HgScAlSe2Te2 [C2] / PET-MAD-S 1.6 (machine-learned potential) / formation energy: -0.84 eV/atom
Nb2CaO4 [Pbcn, no. 60] / r2SCAN / formation energy: -2.91 eV/atom